ordered RbBr0.5Cl2.5 [P21/m], gap: G0W0 by the Bethe-Salpeter equation (on r2SCAN's bands) → BSE binding energy of the lowest singlet exciton 2.390 eV, E(first bright exciton) − E(S_1) 1498 meV, splitting between the lowest singlet and the first non-dark singlet 1498 meV, first bright exciton's total oscillator strength 0.73 per nm³, oscillator strength f of the lowest-energy bright exciton, maximized over light polarization 2.2 per nm³, singlet–triplet exchange splitting of the lowest exciton 662.3 meV
PbAlIO6 [P312] by the Bethe-Salpeter equation (on r2SCAN's bands) → BSE binding energy of the lowest singlet exciton 0.424 eV, oscillator strength f of the lowest-energy bright exciton, maximized over light polarization 2.22 per nm³, first bright exciton's total oscillator strength 0.74 per nm³, splitting between the lowest singlet and the first non-dark singlet 0.000 meV, E(first bright exciton) − E(S_1) 0.000 meV
delafossite CuGaO2 by the Bethe-Salpeter equation (on r2SCAN's bands) → BSE binding energy of the lowest singlet exciton 0.274 eV, splitting between the lowest singlet and the first non-dark singlet 249 meV, singlet–triplet exchange splitting of the lowest exciton 114.2 meV
La6MoO12 [R-3], gap: HSE06 by the Bethe-Salpeter equation (on r2SCAN's bands) → BSE binding energy of the lowest singlet exciton 1.091 eV, E(first bright exciton) − E(S_1) 1025 meV, splitting between the lowest singlet and the first non-dark singlet 386 meV, first bright exciton's total oscillator strength 0.11 per nm³, oscillator strength f of the lowest-energy bright exciton, maximized over light polarization 0.2 per nm³, singlet–triplet exchange splitting of the lowest exciton 312.7 meV
Ba4YBi2TaO12 [P2/m] by the Bethe-Salpeter equation (on r2SCAN's bands) → BSE binding energy of the lowest singlet exciton 0.339 eV, singlet–triplet exchange splitting of the lowest exciton 172.9 meV, oscillator strength f of the lowest-energy bright exciton, maximized over light polarization 5.3 per nm³, first bright exciton's total oscillator strength 1.76 per nm³, splitting between the lowest singlet and the first non-dark singlet 0.000 meV, splitting between the lowest singlet exciton and the first bright exciton 0.000 meV